Calculated properties

tetragonal Y3CSb (P4/mbm) by DFT-r2SCAN (remark: metallic, and in good metals electrons carry most of the heat) -> ratio of bulk modulus to shear modulus 1.61, P-wave velocity VP 5.22 km s⁻¹, shear wave velocity 3.04 km s⁻¹, average acoustic velocity 3.37 km s⁻¹, Debye temperature 352 K, minimum lattice thermal conductivity 0.77 W/(m K)
monoclinic Li6I5Br (C2/m) by DFT-HSE06 -> computed band gap 5.14 eV
orthorhombic RbY(TeO3)2 (Pnma) by DFT-r2SCAN -> energy separation between the two highest valence bands 0.22 eV
cubic ordered InAs0.75P0.25 (P-43m), O-for-As substitution, in the growth that favours it most by r2SCAN+rVV10 with HSE06 band edges -> ΔHf (EF = E_VBM + Eg/2) 1.48 eV
hexagonal ScZrCS (P6_3mc) by DFT-r2SCAN -> free-carrier plasma energy without interband screening 3.90 eV, minimum Drude plasma frequency over polarization directions 1.22 eV, first (lowest) plasmon energy 19.98 eV, solar absorptance of an opaque sample 58 %, light transmittance τv of a 10 nm layer 36 %, hyperbolic window width 0.74 eV
cubic CaMgTl2 (Fm-3m) by DFT-r2SCAN -> absorption cross section per particle volume (C_abs/V) for a small sphere immersed in water, 400 to 700 nm 29 μm²/μm³, absorption cross section per particle volume (C_abs/V) for a small sphere immersed in water, 700 to 1350 nm 1.3 μm²/μm³
LiAuF2 (R-3m) by DFT-r2SCAN -> convex hull distance ΔE_hull 22 meV/atom, cohesive energy per atom 3.68 eV per atom, ρ 8.42 g/cm3, formation energy E_f calculated with spin–orbit coupling (SOC) -1.990 eV per atom
hexagonal Mg32TeSe25S6 (P-6m2) by DFT-PBEsol -> magnetic moment 0.00 Bohr magnetons per atom